* BaRh₅Sb₃ (Cmcm, #63): DFT-r2SCAN cell volume (36 atoms) 737.3 Å³